First-principles data

r2SCAN meta-GGA predicts that K2RuNbO6 [Fm-3m, cubic] has a cell volume of 488.0 Å³ and a number of atoms in the cell of 40. DFT (PBEsol) gives Mg3Zn4O7 [R3m, rhombohedral] a conventional cell volume (hexagonal axes) of 496.8 Å³ and a number of formula units Z of 3. r2SCAN meta-GGA predicts that TaW3V4Ge4 [I4mm, tetragonal] has a volume of the conventional unit cell (Z = 2) of 351.5 Å³ and a volume per atom of 14.65 Å³. DFT (PBE) gives Al4NP2As [R3m, rhombohedral] a volume of the conventional unit cell (hexagonal axes, 24 atoms) of 450.4 Å³. PBEsol0+SOC predicts that Li4Zr2Se3S3 [Cm, monoclinic] has a unit cell volume of 501.0 Å³ and a number of formula units Z of 2. r2SCAN meta-GGA gives Mo6As5P [P-62m, hexagonal] a volume of the conventional unit cell of 190.3 Å³ and a number of formula units Z of 1. r2SCAN meta-GGA gives RhPt [Pm-3m, cubic] a unit cell volume of 29.62 Å³ and a number of formula units Z of 1. DFT (PBEsol) gives IrAgCu2Al4 [P3m1, trigonal] a cell volume V (Z = 1) of 119.4 Å³. PET-MAD-S 1.6 (machine-learned potential) gives Cs4SnS4 [P-43m] a cell volume V (Z = 1) of 345.3 Å³. SG4 gives LaMg [Cmcm] a cell volume V of 239.3 Å³ and a number of formula units Z of 4. r2SCAN meta-GGA predicts that Ni7Cu3 [C2/m, monoclinic] has a volume of the unit cell (Z = 2) of 214.8 Å³. HSE06 hybrid DFT predicts that VCoSi [P6_3mc, hexagonal] has a unit-cell volume (6 atoms) of 71.34 Å³. DFT (PBEsol) predicts that In2Al2GaP4As [Imm2, orthorhombic] has a cell volume of 453.5 Å³ and a number of formula units Z of 2. HSE06 hybrid DFT predicts that chalcopyrite ZnGeSb2 has a volume of the unit cell (Z = 4) of 458.4 Å³. r2SCAN meta-GGA gives CaLaH4F [R3m] a unit cell volume (hexagonal axes, 21 atoms) of 256.2 Å³ and a volume per atom of 12.20 Å³. MACE-MPA-0 (machine-learned potential) predicts that AgInI2 [I4/mcm, tetragonal] has a volume of the conventional unit cell (Z = 4) of 560.8 Å³ and a volume per atom of 35.05 Å³.